[r2SCAN] PrPtSb in P-6m2, #187, (0001) facet: surface energy per unit area = 1.13 J m⁻²